First-principles data

crystal & symmetry & system & functional & remark & result \\
\hline
MgNbCo$_{2}$ & #123 & - & r2SCAN & - & interband part of Im ε(ω) at a photon energy of 3 eV 21; interband part of Im ε(ω) at a photon energy of 5 eV 10 \\
TiNbCo$_{2}$Cu$_{2}$ & #164 & - & RPA@r²SCAN & - & formation enthalpy 0.04 eV atom⁻¹ \\
Sr$_{3}$YSn$_{12}$ & #123 & - & r2SCAN & - & computed electronic band gap E$_{g}$ with SOC included 0.00 eV \\
BaLa$_{5}$Te$_{8}$ & #82 & - & r²SCAN+rVV10 & - & computed bandgap energy 0.00 eV \\
TiMoCo$_{6}$ & #225 & - & PBEsol & - & Hill-averaged Poisson ratio 0.260; longitudinal wave velocity of the polycrystalline aggregate 7.090 km/s; S-wave velocity of the polycrystalline material 4.036 km/s; Debye temperature (elastic) 600.9 K \\
Ag$_{6}$AuIn & #123 & - & r2SCAN & - & computed electronic band gap E$_{g}$ with SOC included 0.00 eV \\
Ba$_{4}$SbTe$_{2}$Br & #139 & - & r2SCAN & - & average volume per atom 43.3 Å^3/atom \\
U(BH$_{4}$)$_{4}$ & #63 & - & r²SCAN+rVV10 shifted to the HSE06 gap & - & lowest photon energy with direct absorption coefficient α$_{dir}$ ≥ 1 μm⁻¹ 3.10 eV; computed onset–gap separation (E$_{onset}$ − E$_{gap}$) 0.05 eV; lowest photon energy with direct absorption coefficient α$_{dir}$ ≥ 10 μm⁻¹ 3.24 eV; direct absorption coefficient at 589 nm 0.00 per μm; theoretical maximum power conversion efficiency of a 0.5 μm thick solar cell from direct absorption 2.9 % \\
Co$_{3}$CrO$_{8}$ & #12 & - & r²SCAN+U+rVV10 & - & formation enthalpy -1.04 eV atom⁻¹ \\
MnCoAlSi & #47 & - & r2SCAN & - & unscreened intraband plasma energy 4.78 eV; lowest unscreened intraband plasma energy over electric-field directions 4.44 eV; lowest plasmon frequency 22.37 eV; absorptance averaged over the solar spectrum in the opaque limit 50 %; T$_{vis}$ of a 10 nm film 30 %; bandwidth of hyperbolic dispersion 0.00 eV \\
MnPt$_{2}$Zn$_{2}$ & #65 & - & r2SCAN & - & average QTAIM atomic volume of Mn 10.7 Å^3; average QTAIM atomic volume of Pt 19.5 Å^3; average QTAIM atomic volume of Zn 11.2 Å^3 \\
Cu$_{2}$GaAlS$_{4}$ & #82 & at 600 K & r2SCAN & - & cutoff frequency for 50% of the phonon heat transport in 100 nm grains 47 1/cm; cutoff frequency for 90% of the phonon heat transport in 100 nm grains 81 1/cm \\
BaCoO2 & P3121 & - & the RPA on the spins' coupling (on r²SCAN+U's orbitals) & - & RPA energy difference ΔE = E(AFM) − E(FM) -68 meV per magnetic atom; superexchange interaction via one bridging anion in the random-phase approximation -16.9 meV \\
BiZnO$_{2}$F & #99 & - & r²SCAN+rVV10 & - & rms atomic displacement of bismuth per Cartesian direction at 0 K 0.032 Å; rms atomic displacement of zinc per Cartesian direction at 0 K 0.041 Å; rms atomic displacement of oxygen per Cartesian direction at 0 K 0.056 Å; rms atomic displacement of fluorine per Cartesian direction at 0 K 0.076 Å \\
Nb$_{5}$Ni$_{4}$P$_{4}$ & #87 & - & r2SCAN & - & shear modulus 119 GPa; elastic modulus 303 GPa \\
Hf$_{3}$ZrAu$_{4}$Al$_{4}$ & #44 & - & PBEsol & doubtful: it relaxed to a cell whose proportions differ from the given one's by over 8% & formation enthalpy -0.60 eV atom⁻¹ \\